Computed values

compound & space group & method & result \\
\hline
YbNiZn & P-62m & GGA-PBE & volume of the unit cell (9 atoms) 160.1 Å³ \\
Cu2HgSnTeS3 & Cm & r²SCAN & unit cell volume (16 atoms) 374.1 Å³ \\
Ag2HgGeS2Te2 & Fmm2 & r²SCAN & unit cell volume 885.9 Å³; number of formula units Z 4 \\
ZrTi2N3 & P-3m1 & PET-OMAD-S (machine-learned potential) & volume of the conventional unit cell (Z = 1) 60.69 Å³; volume per atom 10.11 Å³ \\
V3AgCu & I4mm & GGA-PBEsol & conventional cell volume (Z = 2) 133.8 Å³; volume per atom 13.38 Å³ \\
SrPbZnO2ICl & Cm & HISS+SOC & volume of the unit cell 329.3 Å³; number of atoms in the cell 14 \\
lithium potassium molybdate & P63 & GGA-PBE & unit cell volume 256.6 Å³; number of atoms in the cell 14 \\
Na2N2Cl & C2/m & vdW-DF3-opt2 & volume of the unit cell 167.9 Å³; number of atoms in the cell 10 \\
Cs3TlBi2 & Ibam & r²SCAN+rVV10 & unit cell volume 1177 Å³; number of formula units Z 4 \\
zirconium dialuminide & P6/mmm & HSE & cell volume 53.63 Å³; number of atoms in the cell 3 \\
MnFe2Co & F-43m & r²SCAN & volume of the conventional unit cell (Z = 4) 191.7 Å³; volume per atom 11.98 Å³ \\
LiZnH2(BH4) & Cc & GGA-PBE & unit cell volume (36 atoms) 355.0 Å³ \\
InGaS3 & P63/mmc & LDA & volume of the conventional unit cell (10 atoms) 205.6 Å³; volume per atom 20.56 Å³ \\
Zr6CuZn & Pm-3 & r²SCAN & volume of the conventional unit cell (8 atoms) 162.6 Å³; volume per atom 20.33 Å³ \\
Ba2AlSbTe5 & Cmc21 & r²SCAN+rVV10 & cell volume V 1276 Å³; number of formula units Z 4 \\
CsThRu4Si2P2 & P4/mmm & r²SCAN+rVV10 & cell volume V 200.3 Å³; number of formula units Z 1 \\
Zr4Ga2S & Pbam & r²SCAN & cell volume V (Z = 2) 290.8 Å³; volume per atom 20.77 Å³ \\
BaRuOsO6 & P2/m & r²SCAN & volume of the unit cell 272.3 Å³; number of atoms in the cell 18; volume per atom 15.13 Å³ \\
HgReO3 & P4mm & r²SCAN+rVV10 & conventional cell volume (80 atoms) 1244 Å³; volume per atom 15.55 Å³ \\
TiWN & Cm & GGA-PBEsol & conventional cell volume 213.4 Å³; number of formula units Z 6 \\
chalcopyrite LiInTe2 & I-42d & LDA & volume of the unit cell 497.2 Å³; number of formula units Z 4 \\
Cs2CdGe3S8 & P212121 & r²SCAN+rVV10 & volume of the unit cell (56 atoms) 1565 Å³; volume per atom 27.95 Å³ \\
ScInO2ClBr & Pmm2 & rVV10 & unit-cell volume 121.5 Å³; number of atoms in the cell 6; volume per atom 20.26 Å³ \\
SrLaRu2Ge2 & P4mm & r²SCAN & cell volume V 136.5 Å³; number of formula units Z 1; volume per atom 22.74 Å³ \\